First-principles data

Within DFT-LDA, Li8VO6 (space group R-3, rhombohedral) is found to have a volume of the unit cell (hexagonal axes) of 352.0 Å³ and a number of atoms in the cell of 45.
rock-salt LaN (space group Fm-3m, cubic) was studied in PET-OMat-S (machine-learned potential), where its unit cell volume (Z = 4) equals 149.6 Å³.